CsCl-type RuAl
functional: DFT-PBEsol
conventional cell volume (Z = 1): 26.36 Å³
volume per atom: 13.18 Å³

Cd8SSeTe6 (Pmm2)
functional: Stillinger-Weber (force field)
conventional cell volume: 510.2 Å³
number of atoms in the cell: 16
volume per atom: 31.89 Å³

VMoSiC3 (P3m1, No. 156)
functional: PET-OMat-S (machine-learned potential)
conventional cell volume: 139.3 Å³
number of atoms in the cell: 12
volume per atom: 11.60 Å³

Sr2CrZn4Ge (Cmcm, No. 63)
functional: DFT-PBE
conventional cell volume: 709.8 Å³
number of atoms in the cell: 32